Calculated properties

compound, space group, method, remark, result
SrPt3Sn2, P6/mmm, GGA-PBEsol, -, unit cell volume 124.4 Å³; number of formula units Z 1
C₆H₉N₃S₂, P2₁, r2SCAN+D3(BJ), -, unit cell volume 451.6 Å³; number of atoms in the cell 40; volume per atom 11.29 Å³
cinnabar (HgS), -, vdW-DF-C09, -, unit cell volume 130.7 Å³; number of formula units Z 3; volume per atom 21.79 Å³
Zn5SeTe4, R3m, Stillinger-Weber (force field), -, unit cell volume (hexagonal axes) 815.8 Å³; number of formula units Z 3
PbF2, Fm-3m, r²SCAN, -, unit cell volume (12 atoms) 208.0 Å³
CoGa₅Zr, P4/mmm, PET-OMat-S (machine-learned potential), -, unit cell volume 114.6 Å³; number of atoms in the cell 7
CuInSTe, Cc, HSE06, -, unit cell volume (16 atoms) 412.4 Å³; volume per atom 25.78 Å³
Ge₅La₄Si₂, P2/m, r²SCAN, -, unit cell volume (Z = 1) 262.5 Å³
Ag₈Cu, P-3m1, r²SCAN, -, unit cell volume 150.5 Å³; number of atoms in the cell 9
GaTe, P6₃mc, PBE+D3(BJ), -, unit cell volume (16 atoms) 479.2 Å³
InYS2, Cmme, GGA-PBEsol, -, unit cell volume 343.4 Å³; number of atoms in the cell 16
Ca2BN2F, Pnma, r²SCAN, -, unit cell volume 332.2 Å³; number of formula units Z 4; volume per atom 13.84 Å³
GeSn₃Te₄, Fmmm, GGA-PBEsol, -, unit cell volume (32 atoms) 947.2 Å³; volume per atom 29.60 Å³
Cr₂InMnO₆, P1, r2SCAN+U, -, unit cell volume (10 atoms) 105.3 Å³; volume per atom 10.53 Å³
rhombohedral BS, -, LDA, -, unit cell volume (hexagonal axes) 156.0 Å³; number of atoms in the cell 12
LiMgO₄V, Cmcm, PBE+U, -, unit cell volume (Z = 4) 310.2 Å³
HfO₄Si, I4₁/amd, HSE06, -, unit cell volume (Z = 4) 258.9 Å³
Pt2GeSi, Pmc21, PET-MAD-S 1.6 (machine-learned potential), -, unit cell volume 126.5 Å³; number of formula units Z 2
FrCsAt2, P4/mmm, r2SCANh, -, unit cell volume 214.1 Å³; number of atoms in the cell 4
BrCoNiP, P3m1, GGA-PBE, -, unit cell volume 71.74 Å³; number of formula units Z 1
3R-NbS₂, R3m, HSE06+D3(BJ), -, unit cell volume (hexagonal axes) 162.9 Å³; number of formula units Z 3
YSc4AlN6, Cm, r²SCAN, -, unit cell volume 278.2 Å³; number of formula units Z 2
Fe₂HfPd₉, P-3m1, MACE-MPA-0 (machine-learned potential), not the ground state, unit cell volume 184.7 Å³; number of atoms in the cell 12; volume per atom 15.39 Å³
LaBiSc2O6, Imm2, optB88-vdW, -, unit cell volume 269.7 Å³; number of formula units Z 2